When monoclinic Zr2TiNi2Pd2As4 in Pm is calculated with r²SCAN, the bulk modulus is 141 GPa.
When layered perovskite Sr2VO4 is calculated with r²SCAN+rVV10, the density of states within about 0.2 eV of the Fermi level is 0.281 states/eV per atom, the spin polarisation near the Fermi level is 96.42 % and the largest spin moment on one atom is 0.993 μB.
We ran TPSS on a 2D form of orthorhombic CaSn2O3 in Pnma (1-layer slab) (remark: doubtful: it includes the strain energy of another functional's geometry) and found that its energy of formation is -1.9 eV per atom.
When rhombohedral ordered CdTe0.2S0.8 in R3m (at 300 kelvin) is calculated with r²SCAN+rVV10, the median speed (heat carriers along the best direction) is 1.1 km/s and the median lifetime (heat carriers along the best direction) is 18 ps.
We ran r²SCAN+rVV10 on ZnV2O6(001) on a CrSBr(001) substrate and found that its work of separation is 0.27 J/m², its shortest distance across is 3.23 Å and its interface dipole is 0.15 eV.
When tetragonal Hf2PdSi2 in P4/mbm is calculated with r²SCAN, the states at Fermi level with spin-orbit coupling is 0.35 per eV per atom.
When triclinic Fe4Al11 in P-1 is calculated with r²SCAN, the magnetisation is 0.17 T and the spin polarisation at Fermi level is 73 %.
We ran GGA-PBEsol on tetragonal Ba2HfS2Te2 in I4/mmm and found that its shear modulus (Hill average) is 26.71 GPa, its Young's modulus (Hill average) is 68.22 GPa, its elastic constant C11 is 119.6 GPa, its elastic constant C12 is 38.48 GPa, its elastic constant C13 is 17.68 GPa and its elastic constant C33 is 84.40 GPa.
When rhombohedral Sr2Mg2Ag15 in R-3m is calculated with r²SCAN, the unscreened plasma energy of free electrons is 5.84 eV, the least unscreened plasma energy over polarisations is 5.64 eV, the lowest plasmon is 7.41 eV, the plasmonic quality −ε1/ε2 at 633 nm is 3.8, the sunlight absorbed by an opaque piece is 13 % and the daylight through a 10 nm film is 50 %.
We ran r²SCAN on trigonal BaMg5P4 in P-3m1 and found that its shear modulus is 32 GPa and its Young's modulus is 81 GPa.
We ran r²SCAN on monoclinic ordered Mg0.5Cd0.5S in C2/m and found that its gap slope with pressure is 5.5 meV/GPa, its calculated gap slope with log volume is -0.44 eV, its calculated least direct gap slope with log volume is -1.03 eV and its hydrostatic bulk modulus is 80.5 GPa.
We ran r²SCAN on orthorhombic LaY3 in Cmcm and found that its electrons per atom (filled shells, La 5d) is 2.5, its band centre from the Fermi level (filled shells, La 5d) is -1.06 eV, its electrons per atom (filled shells, La 4f) is 0.1, its band centre from the Fermi level (filled shells, La 4f) is -0.56 eV, its electrons per atom (filled shells, Y 4d) is 1.9 and its band centre from the Fermi level (filled shells, Y 4d) is -0.92 eV.
We ran r²SCAN on tetragonal Sc2MnZn in P4/mmm and found that its shear modulus is 38.6 GPa, its Young's modulus is 98.0 GPa, its Poisson ratio is 0.27, its density is 4.60 g/cm³, its hydrostatic bulk modulus is 71.0 GPa and its universal anisotropy index is 2.0.
When holes in Ag2ZnSnS4 in I-4 is calculated with HSE06+SOC, the highest power factor over relaxation time (with a coefficient of at least 100 microvolt per K, 300 K) is 10 ×10¹⁰ W/(m K² s).
When K2BaBi3MnFe5O15 in Pmmn is calculated with r²SCAN, the shear modulus is 58 GPa and the Young's modulus is 150 GPa.
When rhombohedral NpH2Br in R-3m is calculated with r²SCAN+rVV10, the mean Bader basin volume (Np) is 19.6 Å³, the mean Bader basin volume (H) is 7.4 Å³ and the mean Bader basin volume (Br) is 33.1 Å³.